Computed values

[HSE06 hybrid DFT] hexagonal barium niobium oxide BaNb4O11 in P6_322, No. 182: calculated VBM–CBM gap = 4.1 eV
[r²SCAN+rVV10] ZnAlSbTe in R3m, at 300 K: 50% thermal conductivity accumulation frequency = 44 1/cm, 90% thermal conductivity accumulation frequency = 84 1/cm
[r2SCAN meta-GGA] monoclinic ordered In0.8Al0.2N in Cm, No. 8, -1.5% biaxial strain in the (001) plane, other dimensions held: calculated VBM–CBM gap = 0.5 eV
[r²SCAN+rVV10] trigonal cesium bismuth mercury bromide CsBiHgBr6 in P312, No. 149: hull distance = 58 meV per atom, cohesion energy = 2.42 eV atom⁻¹, density = 4.66 g/cm³, E_form (SOC) = -0.937 eV atom⁻¹
[r²SCAN with spin–orbit coupling] tetragonal Ag2MgSiSe4 in I-42m, No. 121: undoped electrical conductivity over relaxation time at 900 K = 0.0036 ×10¹⁸ per Ω m s
[r2SCAN meta-GGA] orthorhombic ScRhAgAu intermetallic in Pmmm, No. 47: elastic modulus c11 = 223 GPa, elastic modulus c12 = 126 GPa, elastic modulus c13 = 119 GPa, elastic modulus c22 = 217 GPa, elastic modulus c23 = 109 GPa, elastic modulus c33 = 210 GPa
[a dielectric-dependent hybrid with spin–orbit coupling] strontium germanate/strontium titanate on SrTiO3(001) (remark: this method failed a lab check: barrier for electrons): Ec(SrTiO3) - Ec(SrGeO3) = 1.383 eV
[r2SCAN meta-GGA] tetragonal dysprosium protactinium molybdenum oxide DyPaMoO6 in P4_2nm, No. 102: Nv at 300 K = 4.3e+20 cm⁻³, splitting between the top valence band and the next same-spin band = 0.00 eV, depth of the opposite-spin valence-band top below the VBM = 2.28 eV